First-principles data

| Formula | Space group | Method | Result |
|---|---|---|---|
| Na3Os4O12 | R-3m | DFT (r2SCAN) | theoretical density 6.53 g/cm³; E_hull (compound itself excluded from the hull) 37 meV atom⁻¹; cohesive energy of the solid 5.00 eV/atom; DOS at the Fermi level 0.35 per eV per atom |
| Hf3Mn2Ir | #164 | DFT (r2SCAN) | theoretical density 13.13 g/cm³; cohesive energy of the solid 5.86 eV/atom; DOS at the Fermi level 0.87 per eV per atom |
| Mg2TcO4 | #44 | DFT (r2SCAN) | theoretical density 4.59 g/cm³; E_hull (compound itself excluded from the hull) -7 meV atom⁻¹; cohesive energy of the solid 5.43 eV/atom |
| ZrCuSiAs-type LaZnAsO | P4/nmm | DFT (r2SCAN) | theoretical density 6.43 g/cm³; E_hull (compound itself excluded from the hull) -132 meV atom⁻¹; cohesive energy of the solid 4.86 eV/atom |